First-principles data

Co1 Cu1 Ga1 Sc1 [F-43m, no. 216] | SevenNet-0 (machine-learned potential) | lowest optical phonon frequency at Γ (imaginary shown as negative): 88.38 cm^-1
ZnSe (zinc selenide) [P3m1, no. 156], on the lattice of ZnS | PBEsol | lowest optical phonon frequency at Γ (imaginary shown as negative): 20.87 cm^-1 | orientationally averaged electronic relative permittivity εr,∞: 7.160 | directionally averaged long-wavelength refractive index: 2.676 | birefringence (ne − no): 0.013 [experiment: unstrained ZnSe (F-43m): refractive index 2.41 (at 10600 nm); unstrained ZnSe (cubic, F-43m): electronic permittivity 5.9]
W6RhNi [Pm-3] | HSE06 | lowest optical phonon frequency at Γ (imaginary shown as negative): -63.44 cm^-1
Hf1 N2 O1 Zr1 [I4mm, no. 107], at 6 GPa | PBEsol | lowest optical phonon frequency at Γ (imaginary shown as negative): 139.3 cm^-1
Ag2 Mg1 S4 Sn1 [I-42m, no. 121] | PET-OMAD-S (machine-learned potential) | lowest optical phonon frequency at Γ (imaginary shown as negative): 46.94 cm^-1 | Tr(κL)/3 at room temperature: 1.527 W m⁻¹ K⁻¹ | phonon thermal conductivity κph in the plane normal to c at room temperature: 1.628 W m⁻¹ K⁻¹ | c-axis lattice thermal conductivity at room temperature: 1.325 W m⁻¹ K⁻¹ | average lattice thermal conductivity of the isotopically pure crystal at room temperature: 1.535 W m⁻¹ K⁻¹
La1 Pt1 Sb1 [F-43m, no. 216] | PET-OMat-S (machine-learned potential) | lowest optical phonon frequency at Γ (imaginary shown as negative): 83.39 cm^-1
CaAg [Cmcm] | HSE06 | lowest optical phonon frequency at Γ (imaginary shown as negative): 75.14 cm^-1
SnSc2Se4 [R-3m] | r²SCAN+rVV10 | lowest optical phonon frequency at Γ (imaginary shown as negative): 49.31 cm^-1
P2 Si1 Sn1 [I-42d, no. 122] | HSE06 | lowest optical phonon frequency at Γ (imaginary shown as negative): 53.89 cm^-1
Ga1 In5 S8 [I-4, no. 82], +1% uniaxial strain along [110] | PBEsol | lowest optical phonon frequency at Γ (imaginary shown as negative): 20.67 cm^-1
Zr3Si4C7 [R3m] | MACE-MPA-0 (machine-learned potential) | lowest optical phonon frequency at Γ (imaginary shown as negative): -64.47 cm^-1
Hf3Rh [Fm-3m] | PET-OMat-S (machine-learned potential) | lowest optical phonon frequency at Γ (imaginary shown as negative): 106.1 cm^-1
As1 Mg1 Sc1 Y2 [P4/mmm, no. 123] | PBEsol | lowest optical phonon frequency at Γ (imaginary shown as negative): 70.02 cm^-1
Cl2 Cs2 I2 Sn1 [I4/mmm, no. 139], +1.6% biaxial strain in the (100) plane | HSE06 | lowest optical phonon frequency at Γ (imaginary shown as negative): -97.75 cm^-1
GaAlO3 [R3m], at 2 GPa | r²SCAN+D3(BJ) | lowest optical phonon frequency at Γ (imaginary shown as negative): 149.9 cm^-1 | Tr(κL)/3 at room temperature: 6.789 W m⁻¹ K⁻¹ | phonon thermal conductivity κph in the plane normal to c at room temperature: 6.447 W m⁻¹ K⁻¹ | c-axis lattice thermal conductivity at room temperature: 7.472 W m⁻¹ K⁻¹ | average lattice thermal conductivity of the isotopically pure crystal at room temperature: 6.810 W m⁻¹ K⁻¹
K4 O4 Th1 [C2/m, no. 12] | PBEsol | lowest optical phonon frequency at Γ (imaginary shown as negative): 93.23 cm^-1 | orientationally averaged electronic relative permittivity εr,∞: 3.218 | directionally averaged long-wavelength refractive index: 1.794
Ba2 O9 V3 [P21, no. 4], -0.5% biaxial strain in the (001) plane | r2SCAN | lowest optical phonon frequency at Γ (imaginary shown as negative): 46.26 cm^-1
Mo1 N3 Ta2 [R32, no. 155], +1% uniaxial strain along [0001] | PBEsol | lowest optical phonon frequency at Γ (imaginary shown as negative): 200.0 cm^-1
Cd1 Hg1 S3 Se1 Zn2 [Pm, no. 6], -1.2% biaxial strain in the (001) plane | PBEsol | lowest optical phonon frequency at Γ (imaginary shown as negative): 23.71 cm^-1
Ga7Sb5As2 [R3m], at 4 GPa | PET-OMAD-S+D3(BJ) (machine-learned potential) | lowest optical phonon frequency at Γ (imaginary shown as negative): 23.22 cm^-1
PdGa [Pnma] | HSE06 | lowest optical phonon frequency at Γ (imaginary shown as negative): 60.39 cm^-1
Hf2 Ta1 W3 [P4/mmm, no. 123], on the lattice of TaNb2W3 | PET-OMat-S (machine-learned potential) | lowest optical phonon frequency at Γ (imaginary shown as negative): 63.24 cm^-1
As1 Cl1 Te1 [P63mc, no. 186] | HSE06+D3 | lowest optical phonon frequency at Γ (imaginary shown as negative): 19.92 cm^-1
Sc2GeO5 [Cmc21] | MACE-MPA-0 (machine-learned potential) | lowest optical phonon frequency at Γ (imaginary shown as negative): -33.86 cm^-1
Au1 Ca2 Co3 [R-3m, no. 166], -2% biaxial strain in the (10-10) plane | PBEsol | lowest optical phonon frequency at Γ (imaginary shown as negative): 111.7 cm^-1
Pb2 S3 Tl2 [C2/m, no. 12] | r²SCAN+rVV10 | lowest optical phonon frequency at Γ (imaginary shown as negative): 38.14 cm^-1
Ca1 Mg2 S3 [P-3m1, no. 164] | PBEsol | lowest optical phonon frequency at Γ (imaginary shown as negative): 130.4 cm^-1 | orientationally averaged electronic relative permittivity εr,∞: 5.506 | directionally averaged long-wavelength refractive index: 2.346 | birefringence (ne − no): 0.007
Pt1 Ru1 Sc1 Zr1 [F-43m, no. 216] | LDA | lowest optical phonon frequency at Γ (imaginary shown as negative): 114.3 cm^-1
Mg1 Rh2 Zn1 [P4/mmm, no. 123] | PBEsol | lowest optical phonon frequency at Γ (imaginary shown as negative): 140.2 cm^-1 | ρph(300 K) in the ab plane: 6.537 μΩ cm | phonon resistivity ρph parallel to c at room temperature: 7.946 μΩ cm | λe-ph: 0.226 | average distance an electron travels between collisions at room temperature: 12.94 nm
Cd1 Sn1 Sr1 [P63mc, no. 186] | MACE-MPA-0 (machine-learned potential) | lowest optical phonon frequency at Γ (imaginary shown as negative): 70.74 cm^-1
Pb3 Se3 Sn1 Te1 [R3m, no. 160], -1% biaxial strain in the (0001) plane | PBEsol | lowest optical phonon frequency at Γ (imaginary shown as negative): 39.36 cm^-1
As2 B1 In4 P1 Sb2 [Cm, no. 8], -1.6% biaxial strain in the (001) plane | MACE-MPA-0 (machine-learned potential) | lowest optical phonon frequency at Γ (imaginary shown as negative): 44.97 cm^-1